Crystal & Space group & Functional & Result \\
\hline
ErAcPdSe$_3$ & P2$_1$/m, #11 & r2SCAN+rVV10 shifted to the HSE06 gap & refractive index at 589 nm in a direction 42° from the a axis 3.12; n (E ∥ b, λ = 589 nm) 3.37; refractive index n for 589 nm light polarised at 26° to the c axis 3.40 \\
C19H16ClNO & P-1 & r2SCAN+rVV10 shifted to the HSE06 gap & refractive index at 589 nm in a direction 32° from the a axis 1.68; RI at 589 nm (vibration direction 46° from b) 2.08; refractive index n for 589 nm light polarised at 24° to the c axis 2.40 \\
BaGa$_2$Si$_2$O$_8$ & C2/c, #15 & r2SCAN shifted to the HSE06 gap & refractive index at 589 nm in a direction 38° from the a axis 1.62; n (E ∥ b, λ = 589 nm) 1.63; refractive index n for 589 nm light polarised at 27° to the c axis 1.64 \\
Pa$_2$AmO$_7$ & R-3m, #166 & r2SCAN shifted to the HSE06 gap & n(E ⊥ c) at 589 nm 2.35; index of refraction for c-polarized light (589 nm) 2.52 \\